First-principles data

Q: What does DFT-HSE06 give for InMgScSi (space group Pmmm, orthorhombic)?
A: The unit cell volume (Z = 1) is 78.14 Å³.

Q: What does DFT-PBE give for Ga₃Ta (space group I4/mmm, tetragonal)?
A: The volume of the unit cell is 128.4 Å³ and the number of formula units Z is 2.

Q: What does GFN1-xTB (tight binding) give for AlInP₂ (space group P4̄m2, tetragonal)?
A: The volume of the unit cell is 95.00 Å³, the number of formula units Z is 1 and the volume per atom is 23.75 Å³.

Q: What does DFT-r2SCAN give for Si₂Sn (space group P3̄m1, trigonal)?
A: The unit cell volume (6 atoms) is 146.0 Å³ and the volume per atom is 24.33 Å³.